DFT results

Crystal & Symmetry & Functional & Result \\
\hline
Hf5C2N3 & R-3m & PET-MAD-S 1.6 (machine-learned potential) & unit cell volume (hexagonal axes, 30 atoms) 360.2 Å³ \\
NbW$_{2}$C$_{2}$N & Amm2 & HISS & unit cell volume 123.9 Å³; number of formula units Z 2 \\
magnetite (iron(II,III) oxide) & Fd$\bar{3}$m & AM05 & unit cell volume 565.0 Å³; number of formula units Z 8; volume per atom 10.09 Å³ \\
Al$_{4}$Sb$_{3}$As & Amm2 & DFT-PBEsol & unit cell volume 440.0 Å³; number of atoms in the cell 16 \\
tantalum & Im$\bar{3}$m & HSEsol & unit cell volume (2 atoms) 35.28 Å³ \\
ScNb$_{3}$O & P4/mmm & DFT-PBEsol & unit cell volume 77.50 Å³; number of atoms in the cell 5 \\
V3Mn2Pd & P4/mmm & HISS & unit cell volume (Z = 1) 73.53 Å³ \\
carbon & R$\bar{3}$ & GFN1-xTB (tight binding) & unit cell volume (hexagonal axes, 24 atoms) 129.9 Å³ \\
SrLaAg$_{2}$P$_{2}$ & P$\bar{3}$m1 & DFT (LDA) & unit cell volume (6 atoms) 129.5 Å³ \\
antifluorite rubidium sulfide & Fm$\bar{3}$m & PET-OMAD-S (machine-learned potential) & unit cell volume 451.7 Å³; number of formula units Z 4; volume per atom 37.65 Å³ \\
Nb$_{4}$V$_{3}$Mo$_{2}$ & P$\bar{3}$m1 & r²SCAN+SOC & unit cell volume 143.1 Å³; number of atoms in the cell 9 \\
GaAl$_{4}$As$_{4}$Sb & I$\bar{4}$m2 & GFN1-xTB (tight binding) & unit cell volume (20 atoms) 457.1 Å³ \\
ScAgS$_{2}$ & P$\bar{4}$2$_{1}$m & HSE12s & unit cell volume 155.5 Å³; number of atoms in the cell 8 \\
cubic BaMoO$_{3}$ & - & DFT-r2SCAN & unit cell volume 65.88 Å³; number of atoms in the cell 5 \\
Na2TlSb & Fm-3m & DFT-r2SCAN & unit cell volume (Z = 4) 429.4 Å³ \\
Fe6CoPt2Ni3 & P4mm & DFT-PBEsol & unit cell volume 141.3 Å³; number of formula units Z 1 \\